DFT results

| formula | symmetry | method | remark | lowest plasmon energy (best-conducting or mean polarization) [eV] |
|---|---|---|---|---|
| Na3Zr4Se7 | R3 | r2SCAN, for the best-conducting or the mean polarisation | above a zero of ε1 at 1.78 eV that is too damped to count | 18.02 |